Calculated properties

1L-indium monoselenide/1L-zirconium nitride chloride by HSE06 with r²SCAN's spin-orbit shift => calculated bandgap of the bottom layer 2.88 eV, calculated bandgap of the top layer 2.39 eV
C16H14Cu2I2S2 (No. 2) by r²SCAN+rVV10 => E_above_hull 194 meV per atom, atomisation energy per atom 4.78 eV per atom, ρ_calc 2.40 g cm⁻³, formation enthalpy with spin-orbit coupling 0.038 eV per atom
Hg2Tl6Sb (No. 189) by DFT-r2SCAN => density of states at the Fermi energy 0.26 per eV per atom
monolayer h-BN on Pb(111) by r²SCAN+rVV10 => unrelaxed interfacial cleavage energy 0.287 J/m², equilibrium interlayer distance d_eq 3.674 Å, contact work function 3.792 eV, change in vacuum level upon adsorption of the 2D material -0.371 eV
Sr6N2Te3 (No. 139) by r²SCAN+rVV10 shifted to the HSE06 gap => refractive index at 589 nm (E ⊥ c) 2.58, RI at 589 nm (along c) 2.66
chalcopyrite MgSnSb2, electron transport by r²SCAN with spin–orbit coupling (remark: The undoped crystal's own electrons and holes change the coefficient by 10 μV/K or more up to 10¹⁸ per cm³ at 900 K, and the second set's often at heavier doping and lower temperature too. Those values hang on the gap, and on giving electrons and holes the same relaxation time. r2SCAN usually makes a gap too narrow. HSE06 gives these bands a gap of 0.85 eV) => maximum PF/τ at 300 K 15 ×10¹⁰ W/(m K² s), maximum PF/τ at 600 K 43 ×10¹⁰ W/(m K² s), maximum PF/τ at 900 K 65 ×10¹⁰ W/(m K² s)
berthierite (FeSb2S4), (103) surface plane, S termination above Fe2SbS, from the bulk band edges by DFT-r2SCAN => CBM depth below vacuum 4.21 eV
CsCuRu2O8 (No. 148) by DFT-r2SCAN => calculated band gap 0.00 eV
BaP2O6 (P21/c), at 600 K by DFT-r2SCAN => constant-volume heat capacity 2.52 MJ/(m³ K)
Ca2Sc2Si2O (I4/mmm) by DFT-r2SCAN => density of states at the Fermi energy 0.094 per eV per atom
Zr6IrGa2 (P-62m) by DFT-r2SCAN => V/N 20.5 Å3/atom
Fe9Al2Si (P-3m1) by DFT-HSE06 => net magnetic moment μ 2.07 Bohr magnetons per atom
antifluorite Mg2Pb by DFT-r2SCAN (remark: without LO-TO splitting) => highest optical phonon frequency at Γ 216 cm⁻¹
AlVO4 (P-1), Si on Al's site, site 2i at 0.46 0.38 0.71, in the growth that favours it most by r²SCAN with HSE06 band edges (remark: further charges may be stable) => defect formation energy E^f for a mid-gap Fermi level 0.44 eV
RbRaVS4 (No. 11) by r²SCAN+rVV10 => average volume of rubidium atoms by Bader partitioning 28.6 Å3, average volume of radium atoms by Bader partitioning 29.9 Å3, average volume of vanadium atoms by Bader partitioning 9.6 Å3, average volume of sulfur atoms by Bader partitioning 34.0 Å3
SnPt3S4Se2Te2 (No. 1) by rVV10 => average DOS within approximately ±0.4 eV of the Fermi level 0.208 states/eV per atom, isotropic shear modulus μ (Hill approximation) 25.46 GPa, aggregate Young's modulus Y (VRH) 64.54 GPa, Γ-point frequency of the computational cell's topmost phonon branch 273.9 cm⁻¹, E_mix (ref. Pt2S2SeTe and Sn2S2SeTe, both Cm) -26.00 meV per atom, polycrystalline Poisson's ratio ν (Hill average) 0.268
Ba2NiPuO6 (No. 225) by r²SCAN+U => local magnetic moment on Ni 1.61 Bohr magnetons, local magnetic moment on Pu 2.34 Bohr magnetons, local magnetic moment on O -0.07 Bohr magnetons
PbGeTeO6 (P312) by r²SCAN+rVV10 => shear modulus μ 54 GPa, modulus of elasticity 142 GPa
NbWRhIr (I-4m2) by DFT-r2SCAN => stiffness coefficient c11 392 GPa, stiffness coefficient c12 283 GPa, stiffness coefficient c13 201 GPa, stiffness coefficient c33 505 GPa, stiffness coefficient c44 166 GPa, stiffness coefficient c66 213 GPa
LaPdAu (No. 63) by DFT-r2SCAN => calculated E_g (with SOC) 0.00 eV
P-6m2 NbN(10-10) on Fm-3m Cs2ZrCl6(100) by r²SCAN+rVV10 (remark: this method failed a lab check: work of separation) => interfacial work of separation 0.184 J/m²
NiAgZn2 (P4/mmm) by DFT-r2SCAN => interband contribution to ε_2 at 0.5 eV 21, interband contribution to ε_2 at 0.75 eV 13, interband contribution to ε_2 at 1 eV 11, interband contribution to ε_2 at 1.25 eV 9.7, interband contribution to ε_2 at 1.5 eV 9.6, interband contribution to ε_2 at 2 eV 7.9
AcNpO4(OH)2 (No. 2) by r²SCAN shifted to the HSE06 gap => direct absorption onset at α = 1 μm⁻¹ 3.42 eV, calculated offset of the absorption onset above the band gap 0.21 eV, direct absorption onset at α = 10 μm⁻¹ 4.33 eV, linear absorption coefficient (direct transitions, 589 nm) 0.00 per μm, theoretical maximum power conversion efficiency of a 0.5 μm thick solar cell from direct absorption 1.3 %
hexagonal boron nitride (0001) with an indium antimonide (110) overlayer by r²SCAN+rVV10 => interfacial work of separation 0.211 J/m², minimum interfacial distance 3.60 Å, dipole potential step across the interface 0.207 eV
Na2Li2MoO4 (P-1) by r²SCAN+U => effective electron mass at 13° to the [1−11] direction 3.4 m₀, effective electron mass at 20° to the [111] direction 7.4 m₀
ScMg2TiCu4 (P4/mmm) by DFT-r2SCAN => interband contribution to ε_2 at 0.5 eV 88, interband contribution to ε_2 at 0.75 eV 41, interband contribution to ε_2 at 1 eV 24, interband contribution to ε_2 at 1.25 eV 18, interband contribution to ε_2 at 1.5 eV 14, interband contribution to ε_2 at 2 eV 12
Y5RhZn4 (P4/mmm) by DFT-r2SCAN => ΔH_f -0.48 eV per atom
Pd9Al2Sn (P4/mmm) by DFT-r2SCAN => interband contribution to ε_2 at 0.5 eV 55, interband contribution to ε_2 at 0.75 eV 27, interband contribution to ε_2 at 1 eV 26, interband contribution to ε_2 at 1.25 eV 28, interband contribution to ε_2 at 1.5 eV 36, interband contribution to ε_2 at 2 eV 32
In2SiS3 (No. 2) by r²SCAN+rVV10 => vibrational Helmholtz free energy at 50 K 35 meV per atom, vibrational Helmholtz free energy at 100 K 29 meV per atom, vibrational Helmholtz free energy at 200 K 4 meV per atom, vibrational Helmholtz free energy at 298 K -30 meV per atom, vibrational Helmholtz free energy at 600 K -176 meV per atom, vibrational Helmholtz free energy at 1000 K -427 meV per atom
Be5Cu (F-43m) by DFT-PBEsol => ΔH_f -0.07 eV per atom
Sr2CaMoO6 (No. 14) by DFT-r2SCAN => pressure shift rate of the highest-frequency vibrational mode 5.9 cm-1/GPa, −d ln ω_max/d ln V 0.94, minimum mode Grüneisen parameter for frequencies at or above 50 cm-1 0.39, elastic bulk modulus 126 GPa
NaEuGdH6 (No. 143) by r²SCAN+U => avg. spin mag. moment per Eu (own + induced) 6.99 Bohr magnetons, avg. spin mag. moment per Gd (own + induced) 7 Bohr magnetons